Calculated properties

| formula | symmetry | theory | result | lab value |
|---|---|---|---|---|
| K₂TlAsS₃ | Cm, No. 8 | r2SCAN+rVV10 | mass density 3.98 g/cm³; energy relative to competing phases 23 meV/atom; energy of cohesion 3.22 eV atom⁻¹ | - |
| ordered Cd₀.₅Zn₀.₅Cl₂ | P2/c, No. 13 | r2SCAN+rVV10 | mass density 3.89 g/cm³; energy relative to competing phases 17 meV/atom; energy of cohesion 2.79 eV atom⁻¹ | - |
| ScPd₂Sb | Fm-3m, No. 225 | r2SCAN | mass density 8.90 g/cm³; energy of cohesion 4.54 eV atom⁻¹; D(EF) 0.32 per eV per atom | - |
| BaIr₂In₉ | P6/mmm, No. 191 | r2SCAN | mass density 8.65 g/cm³; energy relative to competing phases -14 meV/atom; energy of cohesion 3.55 eV atom⁻¹; D(EF) 0.16 per eV per atom | - |
| Li₂SiN₂ | P2₁2₁2₁, No. 19 | r2SCAN | mass density 2.42 g/cm³; energy relative to competing phases 60 meV/atom; energy of cohesion 4.54 eV atom⁻¹ | - |
| alpha-Ti | P63/mmc | PBEsol | mass density 4.767 g/cm³; avg. NN distance rNN 2.837 Å; lattice constant a 2.899 Å; cell parameter along the c axis 4.582 Å; mean distance between the titanium site and the 12 closest atoms 2.868 Å | density 4.508 g/cm³ (α (hcp), 298 K), a = 2.95, c = 4.683 Å (α, hcp) |
| NaVF3 | Fddd | r2SCAN+rVV10 | mass density 3.38 g/cm³; energy relative to competing phases 57 meV/atom; energy of cohesion 4.74 eV atom⁻¹ | - |
| KNaLuF₅ | Ama2, No. 40 | r2SCAN+rVV10 | mass density 4.63 g/cm³; energy relative to competing phases 62 meV/atom; energy of cohesion 5.09 eV atom⁻¹ | - |